Simulation summary

At the r2SCAN level, Sc₂CuAg₃ in P4mm shows an energy above hull of 20 meV/atom, a cohesive energy of 3.69 eV/atom, a states at Fermi level of 0.35 per eV per atom, an unenhanced Sommerfeld coefficient of 5.04 mJ/(mol K²) and a density of 7.48 g/cm³.